Calculations on D022 titanium trialuminide (I4/mmm) (temperature: 600 K) with r²SCAN (remark: metallic, and in good metals electrons carry most of the heat; by r2SCAN, their part is 77 W/(m K) at 300 K; the lattice part leaves out scattering by electrons, so may be too high) yield a lattice thermal conductivity of 17 W/(m K), an isotopically pure lattice thermal conductivity of 18 W/(m K), a lattice thermal conductivity in 100 nm grains of 14 W/(m K), a lattice thermal diffusivity of 6.7 mm²/s, an isochoric heat capacity of 2.55 MJ/(m³ K) and a heat capacity weighted anharmonic linewidth percent of frequency of 1.1.
Calculations on Ba3Sb2Se7 (C2/c) with r2SCAN+rVV10 yield a band centre from the valence band top (filled shells, Se 4p) of -1.71 eV.